First-principles data

HfNbTi$_2$O$_8$ (space group Cmm2, No. 35) by MACE-MPA-0 (machine-learned potential) -> cell volume V (Z = 2) 281.5 Å³, volume per atom 11.73 Å³
Ga4C (space group Pm-3m) by GGA-PBE -> unit cell volume 84.48 Å³, number of atoms in the cell 5, volume per atom 16.90 Å³
alpha-molybdenum monoboride by DFT-LDA -> cell volume V (Z = 8) 160.6 Å³
Mg2Sn2PAs3 (space group Amm2) by GGA-PBEsol -> volume of the unit cell 862.0 Å³, number of formula units Z 4